DFT results

## O6SbSnTa (C2)
AM05 results
average electron effective mass: 0.44 m_e

## Bi6UO12 (R-3)
r²SCAN results
electron effective mass mn* (density of states): 32 m_e
effective density of states at the conduction band edge at 300 K: 4.6e+21 cm⁻³
spacing of the two lowest CBs: 0.58 eV
valence-band hole effective mass: 1.6 m_e
m*_DOS,h: 4.3 m_e
300 K effective density of valence-band states NV: 2.3e+20 cm⁻³

## CaMg2Cu2 intermetallic (I4/mmm)
optB88-vdW results
lowest ω_opt(Γ) (< 0 if imaginary): 120.3 cm-1

## Cu3Ga (I4/mmm)
r²SCAN results
absorption cross section per unit volume of a small sphere in water from 400 to 700 nm: 24 μm²/μm³
absorption cross section per unit volume of a small sphere in water from 700 to 1350 nm: 1.6 μm²/μm³

## lutetium silicide (Lu5Si4) (P21/c)
r²SCAN results
site magnetic moment (max.): 0.05 Bohr magnetons
volume magnetization μ0M: 0.02 T
magnitude of the spin polarisation P at the Fermi energy: 13 %

## F9K4O4PTi2 (P21/c)
r²SCAN results
hole effective mass along [010]: 17 m_e
effective hole mass parallel to a: 42 m_e

## Li5NbO5 (C2/m), O vacancy, site 4i at 0.16 0 0.82
r2SCAN with HSE06 band edges results
remark: further charges may be stable
number of singly occupied orbitals in the +2 charge state: 0.00
number of singly occupied orbitals in the +1 charge state: 1

## Ge/Al0.6875Ga0.3125As0.5P0.5 on Ge(110)
HSE06 + spin-orbit coupling results
remark: this method failed a lab check: barrier for electrons
CBM of the second layer relative to the first layer: 0.058 eV